First-principles data

[r2SCAN+U] Sr3CrSbO7 (I4mm): bulk/shear modulus ratio = 1.61, longitudinal elastic wave velocity (vl) = 6.52 km/s, shear-wave speed cs = 3.80 km/s, mean acoustic wave velocity = 4.22 km/s, Debye temperature θD = 528 K, κ_min = 1.4 W m-1 K-1
[r2SCAN meta-GGA] orthorhombic YNi₅Si₂ (Immm, orthorhombic): plasma energy = 3.33 eV, r.m.s. Fermi speed = 3.39 ×10⁵ m/s, interconnect figure of merit ρλ = 16.7 ×10⁻¹⁶ Ω m², min. plasma freq. = 2.95 eV, ωp,max = 3.68 eV, best-axis ρλ = 13.8 ×10⁻¹⁶ Ω m²
[r2SCAN meta-GGA] tetragonal SrCrCuAs₂ (I4̄m2, tetragonal): zz component of the As electric-field-gradient tensor in its principal axis system = -5.81 ×10²¹ V/m², EFG asymmetry (As) = 0.25, unsigned quadrupole coupling constant (QCC) of As = 43.7 MHz, highest As NQR frequency = 22.1 MHz
[OFR2] cubic Hf₄Ta₄Ti₇Mn (P4̄3m, cubic): near-Fermi-level density of states (DOS, window half-width ≈ 0.4 eV) = 1.516 states/eV per atom